Computed values

formula; space group; theory; result
Ti3MoCuNi; I4/mmm; r²SCAN; "volume of the conventional unit cell (24 atoms) 347.5 Å³; volume per atom 14.48 Å³"
zircon-type HoVO4; -; PBE0; "volume of the unit cell 313.7 Å³; number of atoms in the cell 24"